Simulation summary

- Ti8N7 (Fm-3m): a calculation of the electrons' pair interaction (RPA screening on LDA's bands, with Morel-Anderson retardation) Coulomb pseudopotential μ* for a phonon energy of 25 meV 0.16